{"compound": "α-Ga4GeO8", "space_group": "C2/m, #12", "system": "chlorine-on-oxygen substitution, Wyckoff 4i, x = 0.35, y = 0, z = 0.54, growth conditions giving the defect its lowest formation energy", "method": "r2SCAN with HSE06 band edges", "remark": "further charges may be stable", "defect formation energy at the valence band maximum (q = +1) [eV]": -1.21, "defect formation energy at the valence band maximum (q = -1) [eV]": 7.21}
{"compound": "ErPO4", "space_group": "I41/amd", "system": "F on O's site, in the growth that favours it most", "method": "r2SCAN with HSE06 band edges", "defect formation energy at the valence band maximum (q = +1) [eV]": -2.41, "defect formation energy at the valence band maximum (q = 0) [eV]": 2.72, "defect formation energy at the valence band maximum (q = -1) [eV]": 7.06}
{"compound": "PtSiSb", "space_group": "Pbca, #61", "system": "missing platinum atom, defect formation energy minimized over growth conditions", "method": "r2SCAN with HSE06 band edges", "defect formation energy at the valence band maximum (q = 0) [eV]": 2.82, "defect formation energy at the valence band maximum (q = -1) [eV]": 3.23, "defect formation energy at the valence band maximum (q = -2) [eV]": 3.77}
{"compound": "CaGe2O5", "space_group": "P-1", "system": "Fe on Ge's site, site 1b at 0 0 0.5, in the growth that favours it most", "method": "r2SCAN with HSE06 band edges", "defect formation energy at the valence band maximum (q = +1) [eV]": -0.16, "defect formation energy at the valence band maximum (q = 0) [eV]": 1.10, "defect formation energy at the valence band maximum (q = -1) [eV]": 3.43, "defect formation energy at the valence band maximum (q = -2) [eV]": 8.23}